DFT results

r2SCAN gives orthorhombic SrZrSe₃ (Pnma) a density of 5.26 g/cm³, an energy above competing phases of 12 meV/atom and a cohesive energy of 4.90 eV/atom.